Simulation summary

According to PBE+U, rubidium potassium cobalt oxide (RbKCoO2) (space group P212121, orthorhombic) has a cell volume V of 411.8 Å³, a number of formula units Z of 4 and a volume per atom of 20.59 Å³.
According to DFT-PBEsol, CsRbPb2Br6 (space group P4/mmm) has a cell volume V of 405.7 Å³, a number of atoms in the cell of 10 and a volume per atom of 40.57 Å³.
According to DFT-PBEsol, K2HgTe2 (space group C2/m) has a volume of the unit cell (10 atoms) of 423.6 Å³.
According to PET-MAD-S 1.6 (machine-learned potential), ordered YTe0.5S0.5 (space group P63/mmc, hexagonal) has a unit cell volume (8 atoms) of 199.7 Å³.